First-principles data

r2SCAN meta-GGA predicts that the dilute limit of Zr doping in TiNb₅C₆ [C2/m, no. 12] has a heat of solution of Zr of -1.93 eV, a heat of solution of Zr at saturation of 0.19 eV and a change of volume by one atom of Zr of 3.2 Å³.